DFT results

Task: estimate the r2SCAN+rVV10 with HSE06 band edges result for substitutional Nb on the Mo site (NbMo) in 2H-MoSe$_2$ (at the chemical potential limit most favorable to the defect).
Answer: energy of defect formation with the Fermi level at the gap centre -0.27 eV

Q: What does v2-sregTM give for AlCrVNb [Ama2] (remark: doubtful: the average over energy may be far from the value at the Fermi level itself, and can even change the other way)?
A: The D(E) averaged from about 0.4 eV below to about 0.4 eV above E$_F$ is 1.135 states/eV per atom.

Q: What does r2SCAN give for MnLiN [P4/nmm]?
A: The average volume per atom is 10.2 Å³/atom.

Task: estimate the r2SCAN + spin-orbit coupling result for hole carriers in antiperovskite Mg$_3$AsN [Pm$\bar{3}$m].
Answer: maximum S²σ/τ at 300 K 5.6 ×10¹⁰ W/(m K² s), maximum S²σ/τ at 600 K 22 ×10¹⁰ W/(m K² s) and maximum S²σ/τ at 900 K 51 ×10¹⁰ W/(m K² s)

Q: What does r2SCAN+rVV10 give for SnSr$_2$GeSe$_5$ [Cmc2$_1$]?
A: The elastic constant C$_{44}$ is 16.9 GPa, the elastic constant C$_{55}$ is 34.7 GPa and the elastic constant C$_{66}$ is 25.4 GPa.

Q: What does r2SCAN give for AlInCu$_2$Se$_2$S$_2$ [P1]?
A: The B$_0$ is 73 GPa.

Q: What does r2SCAN give for Hf$_4$NH$_5$ [R3m]?
A: The minimum plasma energy ħω_p over all directions is 3.61 eV, the ω$_p$ (maximum over directions) is 4.04 eV, the plasma frequency for light polarized along a is 3.61 eV, the plasma frequency along the b axis is 3.61 eV, the Drude plasma frequency for E ∥ c is 4.04 eV and the r.m.s. velocity on the Fermi surface is 4.78 10⁵ m/s.

Task: estimate the r2SCAN result for NiHf$_2$Ge [P2$_1$/m].
Answer: Ge NQCC (absolute value) 9.10 MHz and highest ν$_{NQR}$(Ge) 1.51 MHz

Q: What does r2SCAN give for Ga$_9$Ru$_5$La$_2$ [I4/mmm]?
A: The real part of the dielectric function at 633 nm is 7.4 and the dielectric loss factor ε″ at 633 nm wavelength is 20.

Task: estimate the r2SCAN result for La2YPt2 [P4/mbm].
Answer: absorptive part of the interband relative permittivity at 0.5 eV 86, absorptive part of the interband relative permittivity at 0.75 eV 52, absorptive part of the interband relative permittivity at 1 eV 40, absorptive part of the interband relative permittivity at 1.25 eV 36, absorptive part of the interband relative permittivity at 1.5 eV 24 and absorptive part of the interband relative permittivity at 2 eV 13

Q: What does r2SCAN+rVV10 with HSE06 band edges give for a tetragonal ZrO$_2$ (100)/tetragonal CaGeN$_2$ (001) heterostructure, lattice match 2?
A: The valence-band offset (ZrO$_2$ minus CaGeN$_2$) is -1.26 eV and the conduction-band offset (ZrO$_2$ minus CaGeN$_2$) is 0.422 eV.

Task: estimate the MS2 result for CuCo$_4$Ta [F$\bar{4}$3m].
Answer: D(E) averaged from about 0.4 eV below to about 0.4 eV above E$_F$ 0.647 states/eV per atom, spin polarization near the Fermi level 0.58 % and largest single-site spin moment (m$_{max}$) 0.834 μB

Task: estimate the r2SCAN result for TaBiBaO$_6$ [P$\bar{3}$1c].
Answer: E$_{hull}$ 50 meV per atom, cohesion energy 5.60 eV/atom, calculated density 6.92 g/cm³ and formation energy per atom including spin-orbit coupling -2.287 eV/atom

Q: What does r2SCAN give for a Cr$_2$Ta(21$\bar{3}$0) slab [P6$_3$/mmc] (treated as non-magnetic)?
A: The surface energy is 3.55 J/m2.

Task: estimate the r2SCAN result for TlSn4 [P-3m1].
Answer: total magnetic moment per atom 0.00 μB/atom

Task: estimate the Boltzmann equation in r2SCAN+rVV10 result for ZnAlAsTe [R3m] (temperature: 300).
Answer: average κ$_{lat}$ (r2SCAN+vdW, 300 K) 22.8 W/(m·K), κ$_{lat}$ along the lowest-conductivity axis (T = 300 K, BTE, r²SCAN) 19.44 W/(m·K), ratio of maximum to minimum directional lattice thermal conductivity at 300 K from the Boltzmann transport equation with the r2SCAN functional 1.26, mean relative phonon linewidth at 300 K (BTE, r2SCAN) 0.68 % and fraction of the phonon thermal conductivity carried by interband tunneling at 300 K (r2SCAN BTE) 0.28 %

Q: What does r2SCAN + spin-orbit coupling give for PtPd$_6$Ni$_2$ [C2/m]?
A: The spin contribution to the magnetization is 0.38 T.

Q: What does r2SCAN+rVV10 give for double perovskite Ca$_3$TeO$_6$?
A: The calculated density is 4.44 g/cm³, the formation energy ΔE$_{cp}$ relative to the most competing phases is -75 meV per atom and the cohesion energy is 5.31 eV/atom.

Task: estimate the r2SCAN+rVV10 result for K2Ag2GeBr6 [C2/m].
Answer: average Bader charge of K 0.86 e, average Bader charge of Ag 0.46 e, average Bader charge of Ge 1.02 e and average Bader charge of Br -0.61 e

Q: What does r2SCAN+U give for RuMnLi$_3$O$_6$ [C2]?
A: The electric field gradient V$_{zz}$ at Mn is 0.72 ×10²¹ V/m², the manganese electric field gradient (EFG) asymmetry parameter is 0.12, the Mn NQCC (absolute value) is 5.78 MHz, the highest ν$_{NQR}$(Mn) is 1.73 MHz, the electric field gradient V$_{zz}$ at Ru is 3.44 ×10²¹ V/m² and the ruthenium electric field gradient (EFG) asymmetry parameter is 0.40.

Q: What does r2SCAN+U give for V$_5$CuO$_{12}$ [C2]?
A: The average volume per atom is 13.2 Å³/atom.

Task: estimate the MACE-MPA-0 (machine-learned potential) result for Y$_2$O$_2$ClBr [P4mm] (remark: doubtful: it relaxed to a cell whose proportions differ from the given one's by over 8%; without LO-TO splitting).
Answer: maximum zone-center phonon frequency (no LO-TO splitting) 529 cm⁻¹

Task: estimate the r2SCAN+rVV10 result for Sr$_5$Ge$_2$P$_6$ [Pbam].
Answer: average Bader charge of Sr 1.43 e, average Bader charge of Ge 0.53 e and average Bader charge of P -1.37 e

Q: What does r2SCAN+U+rVV10 give for HfNiCl$_6$ [P$\bar{3}$1c]?
A: The 1D u$_{rms}$(Ni) at 298 K is 0.127 angstrom, the 1D u$_{rms}$(Hf) at 298 K is 0.121 angstrom and the 1D u$_{rms}$(Cl) at 298 K is 0.138 angstrom.

Task: estimate the r2SCAN+rVV10 result for Hg$_3$Na$_{16}$Te$_8$ [R3m].
Answer: calculated density 3.95 g/cm³, formation energy ΔE$_{cp}$ relative to the most competing phases 24 meV per atom, cohesion energy 2.45 eV/atom and DOS(E$_F$) 0.02 per eV per atom

Q: What does r2SCAN+rVV10 with HSE06 band edges give for Pnma SnSe(100) on Fm-3m Mg2Si(110)?
A: The valence-band offset (SnSe minus Mg$_2$Si) is -0.627 eV and the conduction-band offset (SnSe minus Mg$_2$Si) is -0.182 eV.

Q: What does r2SCAN + spin-orbit coupling give for hole carriers in ScAgSrTe$_3$ [P2$_1$/m] (remark: The undoped crystal's own electrons and holes change the coefficient by 10 μV/K or more up to 10¹⁸ per cm³ at 600 K and up to 10¹⁹ at 900 K, and the second set's often at heavier doping and lower temperature too. Those values hang on the gap, and on giving electrons and holes the same relaxation time. r2SCAN usually makes a gap too narrow. HSE06 gives these bands a gap of 0.81 eV)?
A: The Seebeck coefficient at 900 K and a carrier concentration of 1e+18 cm⁻³ is 34 μV/K, the Seebeck coefficient at 900 K and a carrier concentration of 1e+19 cm⁻³ is 261 μV/K, the Seebeck coefficient at 900 K and a carrier concentration of 1e+20 cm⁻³ is 211 μV/K and the Seebeck coefficient at 900 K and a carrier concentration of 1e+21 cm⁻³ is 79 μV/K.

Task: estimate the r2SCAN result for La2NpN4 [Pbam].
Answer: average Bader charge of La 1.88 e, average Bader charge of Np 2.33 e and average Bader charge of N -1.52 e

Task: estimate the HSE06 result for a film with its surfaces parallel to the (0001) planes of Ni$_3$Ta (approximately 13 Å thick).
Answer: D(E) averaged from about 0.2 eV below to about 0.2 eV above E$_F$ 0.300 states/eV per atom

Task: estimate the HSE06 result for Ta$_2$BaF$_{11}$ [Ibam].
Answer: theoretical E$_{gap}$ 0.00 eV

Q: What does HSE06 give for Al$_6$CuRu$_2$ [C2/c] ([010] axis strained by -1.5%, remaining dimensions unchanged)?
A: The theoretical E$_{gap}$ is 0.00 eV.

Task: estimate the HSE06 result for substitutional P on the S site (PS) in PaRbS$_3$ [Pm$\bar{3}$m] (remark: further charges may be stable).
Answer: (+3/+2) thermodynamic transition level above the valence band edge 0.01 eV, (+3/+2) thermodynamic transition level below the conduction band edge 2.11 eV, (+2/+1) thermodynamic transition level above the valence band edge 0.68 eV, (+2/+1) thermodynamic transition level below the conduction band edge 1.45 eV, (+1/−1) thermodynamic transition level above the valence band edge 0.88 eV and (+1/−1) thermodynamic transition level below the conduction band edge 1.25 eV